First-principles data

[r²SCAN+rVV10] GaV2Te4 in C2/m, monoclinic: C44 = 30.7 GPa, C55 = 21.3 GPa, C66 = 9.5 GPa, C15 = -8.2 GPa, C25 = 3.9 GPa, C35 = -6.2 GPa
[DFT-r2SCAN] PdCu5Si2 in Immm, orthorhombic: shear elastic modulus = 58.1 GPa, Young's modulus (Y) = 156 GPa, Poisson's ratio σ = 0.34, theoretical density = 8.14 g/cc, bulk modulus = 162 GPa, universal elastic anisotropy (A_U) = 0.31
[DFT-r2SCAN] W3Fe3N in Fd-3m, cubic: electric field gradient V_zz at W = -11.3 ×10²¹ V/m², quadrupole asymmetry parameter for tungsten = 0.86, electric field gradient V_zz at N = -0.33 ×10²¹ V/m², quadrupole asymmetry parameter for nitrogen = 0.00, size of the N NMR quadrupolar coupling C_Q = 0.161 MHz, highest nuclear quadrupole resonance frequency of nitrogen = 0.121 MHz
[DFT-HSE06] Li3Pb2PaS6 in C2/m, monoclinic: calculated direct band gap = 2.44 eV, calculated band gap including spin-orbit coupling = 2.23 eV, calculated direct band gap with SOC = 2.32 eV
[PBE0] Sr(OH)2 in Pnma, orthorhombic: calculated band-gap energy = 6.6 eV
[DFT-r2SCAN] Cu4Zn2Ge in Cmmm, orthorhombic: average Bader charge of Cu = -0.08 e, average Bader charge of Zn = 0.20 e, average Bader charge of Ge = -0.06 e
[DFT-HSE06] Rb2Ca2O3 in P2_1/c, monoclinic: calculated direct band gap = 3.95 eV, calculated band gap including spin-orbit coupling = 3.87 eV
[DFT-r2SCAN] ZnIn3 in P4/mmm, tetragonal: interband contribution to ε_2 at 0.5 eV = 167, interband contribution to ε_2 at 0.75 eV = 78, interband contribution to ε_2 at 1 eV = 61, interband contribution to ε_2 at 1.25 eV = 51, interband contribution to ε_2 at 1.5 eV = 30, interband contribution to ε_2 at 2 eV = 12
[DFT-r2SCAN] AgIn4SnS8 in R3m, rhombohedral: C11 = 104 GPa, C12 = 56.1 GPa, C13 = 49.7 GPa, C33 = 97.0 GPa, C44 = 17.6 GPa, C14 = 9.9 GPa
[DFT-r2SCAN] HoAu in Cmcm, orthorhombic: Ho 5d electron count per atom (filled states) = 2.2, occupied Ho 5d band centre relative to E_F = -2.56 eV, Au 5d electron count per atom (filled states) = 9.5, occupied Au 5d band centre relative to E_F = -5.30 eV
[r²SCAN+U] pyrophanite (MnTiO3) in R-3, rhombohedral, evaluated at temperature T = 600 K: single-grain lattice thermal conductivity κ_l (a axis, 100 nm grain) = 3.6 W/mK, lattice thermal conductivity along the b axis within a single 100 nm grain = 3.6 W/mK, c-axis lattice thermal conductivity of a single 100 nm grain = 2.9 W/mK
[r²SCAN+rVV10 with HSE06 band edges] P-4m2 InGaP2(112) [zincblende (110)] on P-4m2 AlGaAs2(112) [zincblende (110)], fit 2 (remark: not checked against measurements): valence-band offset (InGaP2 minus AlGaAs2) = -0.13 eV, conduction-band offset (InGaP2 minus AlGaAs2) = -0.10 eV
[DFT-r2SCAN] BeCO3 (01-18) in R-3c, rhombohedral: VBM depth below vacuum = 6.5 eV
[DFT-HSE06] WMoIrPt in Pmmm, orthorhombic (remark: doubtful: it includes the strain energy of another functional's geometry): ΔH_f = -0.3 eV atom⁻¹
[DFT-r2SCAN] BaIrCu2 in R-3m, rhombohedral: optical reflectivity R at 450 nm = 51 %, optical reflectivity R at 550 nm = 48 %, optical reflectivity R at 633 nm = 50 %, optical reflectivity R at 650 nm = 50 %
[DFT-HSE06] K6NaAlGeO7 in P2_13, cubic: mean atomic volume = 18 Å3/atom
[a fit to the RPA's screening (on r²SCAN's bands)] RaTiO3 in R3m: range-separation parameter = 1.45 Å⁻¹
[DFT-r2SCAN] Mg2Rh3In3 in Immm, orthorhombic: mean atomic volume = 17 Å3/atom
[DFT-r2SCAN] CaRuIn4 in Pmma, orthorhombic: real part of the dielectric constant at a wavelength of 633 nm = 3.2, optical dielectric constant (imaginary part, 633 nm) = 26
[CHGNet 0.3.0 (machine-learned potential)] NbCo4Ti5 in P4/mmm, tetragonal: mean atomic volume = 14 Å3/atom
[DFT-PBEsol] Sc3Al2GaN6 in P3m1, trigonal: electron band mass = 0.28 m_e
[DFT-HSE06] Rb2WClF6 in P1, triclinic: calculated band-gap energy = 2.2 eV
[DFT-r2SCAN] CsCl-type ScIr: calculated band gap including spin-orbit coupling = 0.00 eV
[r²SCAN+rVV10 with HSE06 band edges] tetragonal Zn3P2(001) deposited on tetragonal Si3Ge(110) [diamond structure (100)]: valence-band offset (Zn3P2 minus Si3Ge) = -0.19 eV, conduction-band offset (Zn3P2 minus Si3Ge) = 0.16 eV
[DFT-r2SCAN] AuTaO4 in Cmmm: magnetic moment = 0.0 μ_B/atom
[DFT-HSE06] RbTlMnCl4 in P2_1/m, monoclinic: calculated direct band gap = 5.09 eV, calculated band gap including spin-orbit coupling = 4.79 eV
[r²SCAN+rVV10] La4SbAs2Te in P2/m: Fermi-level density of states g(E_F) in the presence of SOC = 0.29 per eV per atom
[DFT-r2SCAN] Sc2AlCrS6 in R3, rhombohedral: magnetic moment = 0.3 μ_B/atom
[r²SCAN with HSE06 band edges] NdBi2O4Br in P4/mmm, tetragonal, selenium substituting for bromine: 300 K emission peak width (FWHM) for capture of a CBM electron by the 0 charge state = 0.37 eV
[r²SCAN with HSE06 band edges] CaMgSi2O6 in C2/c, monoclinic, oxygen vacancy, at (0.13, 0.1, 0.69), Wyckoff 8f (remark: further charges may be stable): E_ZPL (hole capture, initial charge 0) = 3.48 eV, Franck-Condon shift d_FC for capture of a hole by a center of charge 0 = 2.03 eV, ⟨ħω⟩ (h⁺ capture, initial q = 0) = 57 meV, S (Huang–Rhys, lower bound) for h⁺ capture at q = 0 = 35.8, classical activation barrier to radiationless hole capture at a centre of charge 0 = 0.26 eV, vertical emission energy for radiative hole capture by the 0 state = 1.45 eV
[r²SCAN shifted to the HSE06 gap] GdCu2InO4 in P-3m1, trigonal: ordinary refractive index at 589 nm = 2.30, refractive index along the c axis at 589 nm = 2.09
[DFT-HSE06] PbNiCr2O8 in P-3m1, trigonal: largest sphere-integrated Ni moment magnitude = 1.71 μ_B